Simulation summary

Compound  Symmetry  Method  Remark  Result
germanium ditelluride  I-42d, tetragonal  r²SCAN+rVV10  -  total magnetic moment per formula unit 0.00 μB
europium titanate  I4/mcm, tetragonal  GGA-PBEsol  other calculations of this phase find no net moment  magnetic moment per formula unit 6.81 μB
BaSr7Al12O24Se2  R3m  HSE06  -  magnetic moment 0.00 μB per formula unit
Sr4Mn3O10  Cmce  r²SCAN+U  -  magnetic moment per formula unit 0.00 μB
LaCoNi4  Cmmm, orthorhombic  r²SCAN  -  net moment per formula unit 3.21 μB
Mo2Pd9Zn  P4/mmm, tetragonal  r²SCAN  -  magnetic moment 0.00 μB per formula unit
GdOH  R-3m, rhombohedral  DD-r²SCANH  other calculations of this phase find no net moment  net magnetic moment 7.00 μB/formula unit
Mg3WO6  R-3  r²SCAN  -  total magnetic moment 0.00 μB per formula unit
DyAgTe2  P-42_1m, tetragonal  r²SCAN+rVV10  4f moments left out  net moment m per formula unit 0.00 μB
NaLiVO2  Pm, monoclinic  rSCAN  -  total spin moment 0.00 μB per formula unit
BaMnO2  P3_121, trigonal  r²SCAN  -  total spin moment per formula unit 0.00 μB
dicobalt silicide  P-62m, hexagonal  LDA  -  net magnetic moment 1.24 μB/formula unit
Zr4Co3Ir  Pmmm, orthorhombic  r²SCAN  -  net moment m per formula unit 3.75 μB
CaPbMgTe3  C2/m  r²SCAN  -  total spin moment 0.00 μB per formula unit
Ni5InAl4  P4/mmm, tetragonal  r²SCAN  -  magnetic moment per formula unit 0.00 μB
lithium oxide  P-62m, hexagonal  r²SCAN  -  total magnetic moment 0.00 μB per formula unit